DFT results

We ran r²SCAN on AgPd(BF<sub>4</sub>)F<sub>2</sub> (P1) and found that its ΔE(VB1–VB2) is 0.14 eV.
When NaCu<sub>3</sub>TiS<sub>4</sub> (P-43m) is calculated with r²SCAN, the ΔE(VB1–VB2) is 0.00 eV.
We ran r²SCAN+rVV10 on FrBiSe2 (R-3m) and found that its ΔE(VB1–VB2) is 0.42 eV.
We ran r²SCAN+rVV10 on TiTeO<sub>3</sub>F<sub>2</sub> (P2<sub>1</sub>/m) and found that its ΔE(VB1–VB2) is 0.00 eV.
We ran r²SCAN on ordered RbIn<sub>0.5</sub>Ga<sub>0.5</sub>F<sub>3</sub> (R-3) and found that its ΔE(VB1–VB2) is 2.98 eV.
When ordered AgGe<sub>0.5</sub>Si<sub>0.5</sub>Te<sub>2</sub> (Fmm2) is calculated with r²SCAN+rVV10, the ΔE(VB1–VB2) is 0.63 eV.
We ran r²SCAN+rVV10 on KZnP (P-6m2) and found that its ΔE(VB1–VB2) is 0.00 eV.
We ran r²SCAN+rVV10 on K<sub>4</sub>Sm<sub>3</sub>BiS<sub>8</sub> (R-3m) and found that its ΔE(VB1–VB2) is 0.32 eV.
We ran r²SCAN on Na2LiTlF6 (P21/c) and found that its ΔE(VB1–VB2) is 0.00 eV.
When CaHfCl<sub>6</sub> (P-31c) is calculated with r²SCAN+rVV10, the ΔE(VB1–VB2) is 0.09 eV.
We ran r²SCAN+rVV10 on antifluorite Rb<sub>2</sub>Se (Fm-3m) and found that its ΔE(VB1–VB2) is 0.00 eV.
We ran r²SCAN+rVV10 on Cs<sub>4</sub>H<sub>2</sub>BrCl (P2/m) and found that its ΔE(VB1–VB2) is 0.09 eV.
We ran r²SCAN on CaHfS<sub>3</sub> (Pnma) and found that its ΔE(VB1–VB2) is 0.05 eV.
When CsRbCdF4 (I4mm) is calculated with r²SCAN, the ΔE(VB1–VB2) is 0.01 eV.
When Rb<sub>3</sub>Nd<sub>2</sub>HoTe<sub>6</sub> (C2/m) is calculated with r²SCAN+rVV10, the ΔE(VB1–VB2) is 0.00 eV.
When CaPaAsO2 (I4mm) is calculated with r²SCAN, the ΔE(VB1–VB2) is 0.00 eV.
When C18H10N2O (P-1) is calculated with r²SCAN+rVV10, the ΔE(VB1–VB2) is 0.09 eV.
When KTmSnCl<sub>6</sub> (P312) is calculated with r²SCAN+rVV10, the ΔE(VB1–VB2) is 1.37 eV.
We ran r²SCAN+rVV10 on RbCdGeAs<sub>2</sub> (P-1) and found that its ΔE(VB1–VB2) is 0.30 eV.
When FrCa(CO<sub>3</sub>)F (P-62m) is calculated with r²SCAN, the ΔE(VB1–VB2) is 0.67 eV.
We ran r²SCAN on CsMg(NH)(NH2) (Pnma) and found that its ΔE(VB1–VB2) is 0.00 eV.
When SrZnPoO<sub>5</sub> (C2/c) is calculated with r²SCAN, the ΔE(VB1–VB2) is 0.00 eV.
We ran r²SCAN+rVV10 on Ba<sub>3</sub>V<sub>2</sub>S<sub>8</sub> (R-3m) and found that its ΔE(VB1–VB2) is 0.05 eV.
We ran r²SCAN on Ca2TiSiO6 (Fm-3m) and found that its ΔE(VB1–VB2) is 0.00 eV.
We ran r²SCAN on MgTiIrIn (F-43m) and found that its ΔE(VB1–VB2) is 0.00 eV.
When Sr<sub>2</sub>ZnBiSb (Cmc2<sub>1</sub>) is calculated with r²SCAN+rVV10, the ΔE(VB1–VB2) is 0.06 eV.
We ran r²SCAN on Pb<sub>2</sub>TmSbO<sub>6</sub> (C2/m) and found that its ΔE(VB1–VB2) is 0.38 eV.
We ran r²SCAN+rVV10 on Ca<sub>3</sub>SbP (R3c) and found that its ΔE(VB1–VB2) is 0.31 eV.
We ran r²SCAN on RaPt<sub>2</sub>S<sub>4</sub> (P2<sub>1</sub>/m) and found that its ΔE(VB1–VB2) is 0.17 eV.
We ran r²SCAN on HfSnO<sub>4</sub> (Cmmm) and found that its ΔE(VB1–VB2) is 0.52 eV.
When TlCdGaF<sub>6</sub> (Imma) is calculated with r²SCAN, the ΔE(VB1–VB2) is 0.02 eV.
We ran r²SCAN on La2MgS4 (I-42d) and found that its ΔE(VB1–VB2) is 0.00 eV.